Compound; Space group; Method; Result
antifluorite K₂O; -; PET-OMAD-S (machine-learned potential); "unit cell volume 253.9 Å³; number of formula units Z 4; volume per atom 21.16 Å³"
CoAl intermetallic; Pmmn, orthorhombic; DFT-PBEsol; unit cell volume (4 atoms) 47.34 Å³